Calculated properties

The (310) surface of In2AlN3 (space group Cmc21) (ending in N over In) was studied in r2SCAN, where its surface energy equals 1.7 J/m2.

Within r2SCAN+rVV10, Na3TbAc2S6 (space group #12) is found to have a hole mass (at 25° from c) of 1.4 m_e, a hole mass (along b) of 2.6 m_e and a hole mass (at 10° from [101]) of 3.1 m_e.

Within PBEsol, Sr4MgZn3Ge4 (space group #15) is found to have a longitudinal speed of sound in a polycrystal of 4.387 km/s, a transverse speed of sound in a polycrystal of 2.700 km/s and an elastic Debye temperature of 305.9 K.

Within r2SCAN, Sr3MgRu2O9 (space group P-3m1) is found to have an electron mass (in the ab plane) of 1.9 m_e and an electron mass (along c) of 5.2 m_e.

Within r2SCAN, a dilute Si solute in Nb5Te4 (space group I4/m) (remark: it replaces Te; with a chemical potential of -1.03 eV for the replaced atom) is found to have a heat of solution from its element of -1.01 eV.

SrLaMg4Pt2 (space group Amm2) was studied in r2SCAN, where its quadrupole coupling size (La) equals 43.0 MHz and its highest NQR line (La) equals 9.08 MHz.

Pd12ZnAl3 (space group #123) was studied in r2SCAN, where its reflectance (450 nm) equals 61 %, its reflectance (550 nm) equals 66 %, its reflectance (633 nm) equals 62 % and its reflectance (650 nm) equals 60 %.

Within r2SCAN, EuNpO4(OH)·H2O (space group #2) is found to have a net moment of 0.5 μB/atom.

La3InGe (space group #69) was studied in PET-MAD-S 1.6 (machine-learned potential), where its elastic Debye temperature equals 208.9 K.

Conduction-band electrons in Cs2Li14Pb3O14 (space group #71) was studied in HSE06 + SOC, where its Seebeck coefficient at 600 K (doping 1e+18 per cm³) equals -516 μV/K, its Seebeck coefficient at 600 K (doping 1e+19 per cm³) equals -320 μV/K, its Seebeck coefficient at 600 K (doping 1e+20 per cm³) equals -142 μV/K and its Seebeck coefficient at 600 K (doping 1e+21 per cm³) equals -38 μV/K.

Within r2SCAN, Co4Au2Si7 (space group #12) is found to have an electrons per atom (filled shells, Co 3d) of 8.1, a band centre from the Fermi level (filled shells, Co 3d) of -2.26 eV, an electrons per atom (filled shells, Au 5d) of 9.6, a band centre from the Fermi level (filled shells, Au 5d) of -5.18 eV, an electrons per atom (filled shells, Si 3p) of 2.8 and a band centre from the Fermi level (filled shells, Si 3p) of -4.53 eV.

Within r2SCAN+rVV10, monolayer WSe2 on 1T-TaSe2 is found to have a unrelaxed work of separation of 0.301 J/m², a spacing of 3.426 Å and a work function of the contact of 4.836 eV.

Within r2SCAN, Mn2Fe3Ga3 (space group #47) is found to have a volume of 13 Å³/atom.

Ca7Cu3 (space group #186) was studied in r2SCAN, where its states at the Fermi level equals 0.70 per eV per atom.

Within r2SCAN, Cs3AuGe4 (space group #59) (300 K) is found to have a lattice thermal conductivity (a) of 0.36 W/(m K), a lattice thermal conductivity (b) of 0.28 W/(m K) and a lattice thermal conductivity (c) of 0.59 W/(m K).

Within r2SCAN, γ-brass Cu9In4 (under an applied pressure of 5 GPa) is found to have a volume of 14 Å³/atom.

Within r2SCAN+U, Eu2YTaO6 (space group #14) is found to have a mean spins with what they induce (Eu) of 6.99 μB.

Within r2SCAN, a (011) slab of α-calcium borohydride (space group #70) (terminated by H over B, 3 H and Ca) is found to have a surface energy of 0.2 J/m2.

Within HSE06, Mg on Cu's site in Cu3N (space group Pm-3m) is found to have a transition level above valence band (+1/0) of 0.85 eV and a transition level below conduction band (+1/0) of 0.02 eV.

Cs2YUSe4 (space group #10) was studied in r2SCAN+rVV10, where its sizes of spin moments (with spin-orbit coupling, U) equals 2.49 μB and its net spin moment (with spin-orbit coupling) equals 2.89 μB per formula unit.

Within r2SCAN, NpSi (space group #63) is found to have a plasma frequency of 2.08 eV, a rms Fermi velocity of 2.30 ×10⁵ m/s, a resistivity times mean free path of 27.8 ×10⁻¹⁶ Ω m², a lowest plasma frequency of 1.79 eV, a highest plasma frequency of 2.21 eV and a resistivity times mean free path along best axis of 24.5 ×10⁻¹⁶ Ω m².

RhAu6Zn12 (space group #166) was studied in r2SCAN, where its plasma frequency equals 4.69 eV, its rms Fermi velocity equals 8.60 ×10⁵ m/s, its resistivity times mean free path equals 20.8 ×10⁻¹⁶ Ω m², its lowest plasma frequency equals 3.66 eV, its highest plasma frequency equals 6.25 eV and its resistivity times mean free path along best axis equals 12.8 ×10⁻¹⁶ Ω m².

BiInO3 (space group R-3) was studied in r2SCAN, where its mean electron mass equals 0.52 m_e.

Within r2SCAN+rVV10, Tl3YSn2Se6 (space group C2/m) is found to have a field gradient Vzz (Y) of 1.57 ×10²¹ V/m², a field gradient's asymmetry (Y) of 0.69, a field gradient Vzz (Sn) of 0.20 ×10²¹ V/m² and a field gradient's asymmetry (Sn) of 0.24.

Within PBEsol, FePtRhGe (space group #216) is found to have a density of states within about 0.2 eV of the Fermi level of 1.315 states/eV per atom, a mean Fermi velocity of 2.428 10⁵ m/s, a spin polarisation near the Fermi level of -48.16 % and a largest spin moment on one atom of 2.945 μB.

Bi3Ge3O11 (space group #201) was studied in r2SCAN, where its energy of formation equals -1.5 eV/atom.

Within r2SCAN+U+rVV10 shifted to the HSE06 gap, TiBrCl (space group #31) is found to have a refractive index at long wavelengths of 1.94, an electronic permittivity of 3.74, a refractive index at 589 nm of 2.01, a birefringence at long wavelengths of 0.118, a birefringence at 589 nm of 0.183 and an onset of direct absorption at 1 per μm of 2.73 eV.

Within SOGGA11-X, ZrFe2Si (space group #225) is found to have a theoretical widest gap near the Fermi level of 4.352 eV and a theoretical gap between filled and empty levels of 4.352 eV.

Within r2SCAN, RbMnOSe (space group #59) is found to have a mean Bader charge (Rb) of 0.78 e, a mean Bader charge (Mn) of 1.46 e, a mean Bader charge (O) of -1.35 e and a mean Bader charge (Se) of -0.90 e.

Within r2SCAN+rVV10, Rb3Ca2F7 (space group I4/mmm) is found to have a bulk modulus of 48 GPa.

Within r2SCAN+rVV10, a (110) slab of MgSn3Te4 (space group #123) (terminated by MgSn3Te4 over MgSn3Te4) is found to have a surface energy of 0.3 J/m2.

Zn5Al (space group #123) was studied in r2SCAN, where its nearest neighbours (Zn–Zn) equals 2.71 Å and its nearest neighbours (Al–Al) equals 2.76 Å.